Computed values

DFT (r2SCAN) run on BeHgPbSe4 (space group No. 82) finished: conventional cell volume = 379.4 Å³, number of formula units Z = 2
DFT-PBEsol run on Mg3Sc3Pd2Au (space group P-62m) finished: conventional cell volume = 172.2 Å³, number of atoms in the cell = 9
DFT (r2SCAN) run on CeHgV2O8 (space group No. 119) finished: conventional cell volume (24 atoms) = 329.8 Å³
DFT (LDA) run on Co2SiGe (space group No. 8) finished: conventional cell volume = 190.6 Å³, number of formula units Z = 4
r2SCAN+U run on MnO(OH) (manganese oxyhydroxide) (space group No. 36) finished: conventional cell volume = 149.1 Å³, number of formula units Z = 4, volume per atom = 9.320 Å³
DFT (LDA) run on AlSiO3 (space group No. 162) finished: conventional cell volume = 106.2 Å³, number of formula units Z = 2, volume per atom = 10.62 Å³
SCAN+rVV10 run on Mg2ZnCdTe4 (space group No. 82) finished: conventional cell volume = 515.2 Å³, number of atoms in the cell = 16
DFT (LDA) run on Li5PO5 (space group No. 12) finished: conventional cell volume (22 atoms) = 171.5 Å³, volume per atom = 7.797 Å³
MS2 run on PbSnO3 (lead metastannate) (space group No. 99) finished: conventional cell volume = 68.05 Å³, number of formula units Z = 1
DFT (r2SCAN) run on Sr2IrPt3Al4 (space group No. 115) finished: conventional cell volume = 193.9 Å³, number of formula units Z = 1
r2SCAN+rVV10 run on RhAsSe (space group No. 29) finished: conventional cell volume = 632.5 Å³, number of formula units Z = 12, volume per atom = 17.57 Å³
DFT (r2SCAN) run on Y2Mg2Zn15 (space group No. 166) finished: conventional cell volume (hexagonal axes, Z = 3) = 914.3 Å³